Calculated properties

- NbTi₂Zn (space group Cmmm): HSE06 density of states within about 0.4 eV of the Fermi energy 0.984 states/eV per atom, highest Gamma-point phonon wavenumber of the calculated cell 256.8 cm-1